DFT results

PET-OMAD-S (machine-learned potential) gives hexagonal TaNb2P3 in P-6m2 a cell volume of 93.02 Å³ and a number of atoms in the cell of 6.
DFT-LDA gives tetragonal Ca2OTe in P4/nmm a cell volume (8 atoms) of 172.0 Å³.
r²SCAN gives monoclinic PbSnF4 (lead tin fluoride) in P21/m a cell volume V (12 atoms) of 199.3 Å³.
vdW-DF3-opt1 gives tetragonal ordered V2Se0.75S0.25 in I4mm a volume of the conventional unit cell of 364.8 Å³, a number of atoms in the cell of 24 and a volume per atom of 15.20 Å³.
r²SCAN+D3(BJ)-ATM predicts that 2H-copper gallium oxide in P63/mmc has a unit-cell volume of 86.49 Å³ and a number of formula units Z of 2.
MACE-MPA-0 (machine-learned potential) gives WMnFeAl in F-43m a unit cell volume of 203.6 Å³, a number of formula units Z of 4 and a volume per atom of 12.72 Å³.
r²SCAN predicts that LiZnCdGaSe4 in I-4 has a cell volume V (16 atoms) of 391.8 Å³.
vdW-DF3-opt1 gives tetragonal CaCu2P4 in I4/mmm a volume of the conventional unit cell (14 atoms) of 248.8 Å³.
GGA-PBEsol predicts that rhombohedral ordered Mg0.6Zn0.4O in R-3m has a conventional cell volume (hexagonal axes, 30 atoms) of 284.8 Å³ and a volume per atom of 9.493 Å³.
r²SCAN gives rhombohedral Y2Si5 in R-3m a unit cell volume (hexagonal axes, Z = 6) of 825.3 Å³ and a volume per atom of 19.65 Å³.
r²SCAN gives tetragonal Na4Au2O in I4/mmm a volume of the unit cell of 241.6 Å³, a number of formula units Z of 2 and a volume per atom of 17.26 Å³.
GGA-PBE gives tetragonal PdNiGe in P4/nmm a cell volume of 83.47 Å³ and a number of formula units Z of 2.
PBEsol+U predicts that tetragonal WOS in P4/nmm has a unit cell volume of 82.85 Å³ and a number of formula units Z of 2.
EAM (force field) predicts that tetragonal Ti4AgAl5 in P4/mmm has a cell volume of 173.6 Å³, a number of formula units Z of 1 and a volume per atom of 17.36 Å³.
rev-vdW-DF2 predicts that tetragonal CdSnO2 in P4mm has a conventional cell volume of 69.65 Å³ and a number of formula units Z of 1.
r²SCAN+rVV10 gives K2CaCdAs2 in P-4m2 a volume of the conventional unit cell of 174.4 Å³ and a number of atoms in the cell of 6.